With r²SCAN+rVV10, we obtain for Zn(IO3)2·2H2O (space group P-1) an average Bader charge of Zn of 1.45 e, an average Bader charge of H of 0.65 e, an average Bader charge of I of 2.71 e and an average Bader charge of O of -1.18 e. With r²SCAN+U+rVV10, we obtain for Cl3 H2 Ti1 (space group P63/mmc) an average Bader charge of Ti of 1.89 e, an average Bader charge of H of 0.00 e and an average Bader charge of Cl of -0.63 e. Calculations on V2Mn3Al3 (space group Immm) with r²SCAN yield an average Bader charge of V of 0.36 e, an average Bader charge of Mn of -0.71 e and an average Bader charge of Al of 0.47 e. With r²SCAN, we obtain for CaNiAl4 intermetallic (space group Cmcm) an average Bader charge of Ca of 1.28 e, an average Bader charge of Ni of -3.55 e and an average Bader charge of Al of 0.57 e. With r²SCAN+rVV10, we obtain for C12H12ClCuN4O4S4 (space group P-1) an average Bader charge of Cl of 3.29 e. With r²SCAN, we obtain for Ba3Cu2Ag4 intermetallic (space group C2/m) an average Bader charge of Ba of 1.25 e, an average Bader charge of Cu of -0.50 e and an average Bader charge of Ag of -0.69 e. With r²SCAN+rVV10, we obtain for BiPt2Se3 (space group P-3m1) an average Bader charge of Bi of 0.75 e, an average Bader charge of Pt of -0.11 e and an average Bader charge of Se of -0.17 e. Calculations on C14H20CuN4O12Zn (space group P-1) with r²SCAN+rVV10 yield an average Bader charge of N of -1.12 e, an average Bader charge of H of 0.32 e, an average Bader charge of Cu of 1.11 e, an average Bader charge of Zn of 1.41 e, an average Bader charge of C of 0.72 e and an average Bader charge of O of -1.22 e. With r²SCAN, we obtain for BaIrSn3 intermetallic (space group I4mm) an average Bader charge of Ba of 1.25 e, an average Bader charge of Ir of -1.34 e and an average Bader charge of Sn of 0.03 e. Calculations on As2 Bi1 O8 Y1 (space group I-4m2) with r²SCAN yield an average Bader charge of Y of 2.35 e, an average Bader charge of Bi of 2.16 e, an average Bader charge of As of 2.83 e and an average Bader charge of O of -1.27 e. With r²SCAN, we obtain for Pt2ZnGa3 (space group Pmc21) an average Bader charge of Pt of -1.17 e, an average Bader charge of Zn of 0.51 e and an average Bader charge of Ga of 0.61 e. Calculations on silver indium iodide (AgInI4) (space group I-4) with r²SCAN+rVV10 yield an average Bader charge of Ag of 0.32 e, an average Bader charge of In of 1.14 e and an average Bader charge of I of -0.37 e. With r²SCAN, we obtain for terbium phosphide (TbP) (space group Fm-3m) an average Bader charge of Tb of 1.76 e and an average Bader charge of P of -1.76 e. With r²SCAN, we obtain for Ti2Pd3 intermetallic (space group Cmcm) an average Bader charge of Ti of 1.51 e and an average Bader charge of Pd of -1.01 e. With r²SCAN+U, we obtain for LiScVCl6 (space group P-31c) an average Bader charge of Li of 0.93 e, an average Bader charge of Sc of 2.02 e, an average Bader charge of V of 1.46 e and an average Bader charge of Cl of -0.73 e. Calculations on nickel ruthenium sulfide (NiRuS4) (space group P21/c) with r²SCAN yield an average Bader charge of Ni of 0.78 e, an average Bader charge of Ru of 0.68 e and an average Bader charge of S of -0.36 e. With r²SCAN, we obtain for SrPdAuAl2 intermetallic (space group P4/nmm) an average Bader charge of Sr of 1.40 e, an average Bader charge of Pd of -2.49 e, an average Bader charge of Au of -1.71 e and an average Bader charge of Al of 1.40 e. With r²SCAN+rVV10, we obtain for Cs2SiTe4 (space group C2/m) an average Bader charge of Cs of 0.79 e, an average Bader charge of Si of 1.01 e and an average Bader charge of Te of -0.65 e. Calculations on zirconium telluride (ZrTe5) (space group Cm) with r²SCAN+rVV10 yield an average Bader charge of Zr of 1.69 e and an average Bader charge of Te of -0.34 e. Calculations on Cu2ZrSb2O4Se2 (space group I4/mmm) with r²SCAN yield an average Bader charge of Cu of 0.37 e, an average Bader charge of Zr of 2.69 e, an average Bader charge of Sb of 1.76 e, an average Bader charge of O of -1.33 e and an average Bader charge of Se of -0.82 e. With r²SCAN, we obtain for MgScGaO4 (space group Imma) an average Bader charge of Mg of 1.75 e, an average Bader charge of Sc of 2.08 e, an average Bader charge of Ga of 1.94 e and an average Bader charge of O of -1.44 e. Calculations on strontium calcium bromide (Sr5CaBr12) (space group C2/m) with r²SCAN+rVV10 yield an average Bader charge of Sr of 1.59 e, an average Bader charge of Ca of 1.58 e and an average Bader charge of Br of -0.79 e. With r²SCAN, we obtain for Ge3 O9 Ta1 Tl1 (space group P-6c2) an average Bader charge of Tl of 0.87 e, an average Bader charge of Ge of 2.53 e, an average Bader charge of Ta of 3.12 e and an average Bader charge of O of -1.29 e. With r²SCAN, we obtain for Sr4CuAg3 intermetallic (space group Pmm2) an average Bader charge of Sr of 1.27 e, an average Bader charge of Cu of -1.16 e and an average Bader charge of Ag of -1.31 e.